Calculated properties

chalcopyrite magnesium germanium phosphide, substitutional Ag impurity at the Mg site (AgMg), 1 in 10
functional: AM05
remark: doubtful: it includes the strain energy of another functional's geometry
substitution energy: 1.8 eV

hexagonal lanthanum oxide in P3̄m1, substitutional Sc impurity at the La site (ScLa), 1 in 18
functional: SevenNet-0+D3(BJ) (machine-learned potential)
substitution energy: 0.3 eV

palmierite-type Ba₃Nb₂O₈ in R3̄m, substitutional In impurity at the Nb site (InNb), 1 in 4
functional: mBEEF
remark: doubtful: it includes the strain energy of another functional's geometry
substitution energy: 10.2 eV

MnGa₄ in Im3̄m, substitutional Al impurity at the Mn site (AlMn), 1 in 8
functional: MACE-MPA-0 (machine-learned potential)
substitution energy: 2.7 eV

Sn3Ge8Si in P3m1, Ga substituting for Si, 1 in 4
functional: PBEsol+D3(BJ)
remark: doubtful: it includes the strain energy of another functional's geometry
substitution energy: -0.2 eV

MgNiP in P6₃/mmc, substitutional As impurity at the P site (AsP), 1 in 8
functional: TPSS
remark: doubtful: it includes the strain energy of another functional's geometry
substitution energy: 0.5 eV

3R-molybdenum disulfide, substitutional Se impurity at the Mo site (SeMo), 1 in 12
functional: optB88-vdW
remark: doubtful: it includes the strain energy of another functional's geometry
substitution energy: 6.3 eV

Ag₂Cu₃Al₈ in Cmmm, substitutional Pt impurity at the Ag site (PtAg), 1 in 4
functional: vdW-DF-C09
remark: doubtful: it includes the strain energy of another functional's geometry
substitution energy: -2.6 eV

cubic cadmium telluride, substitutional Pt impurity at the Cd site (PtCd), 1 in 16
functional: GGA-PBEsol
remark: doubtful
substitution energy: 1.7 eV

AgAlSTe in I2₁2₁2₁, substitutional I impurity at the Te site (ITe), 1 in 8
functional: r²SCAN
substitution energy: 1.3 eV

W₄Se₃Te₅ in P3m1, substitutional As impurity at the Te site (AsTe) (site 3 of 5), 1 in 15
functional: HSE
remark: doubtful: it includes the strain energy of another functional's geometry
substitution energy: 0.7 eV

Mg₉InGa₂ in P4/mmm, substitutional Ge impurity at the Ga site (GeGa), 1 in 8
functional: HSE
substitution energy: 0.0 eV

A15 niobium-germanium in Pm3̄n, substitutional Zn impurity at the Nb site (ZnNb), 1 in 24
functional: PET-OMat-S (machine-learned potential)
substitution energy: 0.7 eV

Al₂C in P6₃/mmc, substitutional Hg impurity at the Al site (HgAl), 1 in 36
functional: r2SCAN+SOC
substitution energy: 2.2 eV

TaPtZn2 in P4mm, Mn substituting for Ta, 1 in 8
functional: r²SCAN
substitution energy: 0.4 eV

ω-tungsten diboride, substitutional Au impurity at the W site (AuW), 1 in 16
functional: PET-OMat-S (machine-learned potential)
substitution energy: 3.7 eV

BiAlF6 in R-3, Sn substituting for Bi, 1 in 4
functional: r²SCAN
substitution energy: 1.0 eV

Sn₃Ge₄S₃Se₄ in Cm, substitutional Li impurity at the Ge site (LiGe) (site 2 of 4), 1 in 12
functional: SevenNet-l3i5 (machine-learned potential)
substitution energy: -1.6 eV

Ca₂Ni₄InSb₃ in C222, substitutional Sr impurity at the Ca site (SrCa), 1 in 6
functional: AM05
remark: doubtful: it includes the strain energy of another functional's geometry
substitution energy: -0.1 eV

titanium in P6/mmm, substitutional Sn atom (SnTi) (14-fold site), 1 in 36
functional: MACE-MPA-0 (machine-learned potential)
substitution energy: -0.9 eV

Hf₃RhCu₂Al₃ in P31m, substitutional Zn impurity at the Al site (ZnAl), 1 in 9
functional: r²SCAN
substitution energy: 0.8 eV

SnTe₃ in P4/mmm, substitutional Bi impurity at the Sn site (BiSn), 1 in 8
functional: r2SCAN+SOC
remark: doubtful
substitution energy: 0.2 eV

Ag6GeSO8 in I41/amd, Mo substituting for Ag (5-fold site), 1 in 12
functional: r²SCAN
remark: doubtful: the run may have ended in a false, metastable or unconverged electronic or spin state
substitution energy: 0.4 eV

antimony trisulfide in P1̄, substitutional Pb impurity at the Sb site (PbSb) (site 3 of 4), 1 in 16
functional: vdW-DF3-opt1
remark: doubtful: it includes the strain energy of another functional's geometry
substitution energy: 0.2 eV